First-principles data

1. Hf<sub>2</sub>Ge(112)/BeO(0001)A interface: r²SCAN+rVV10 (remark: this method failed a lab check: work of separation) ideal work of separation 2.35 J m⁻²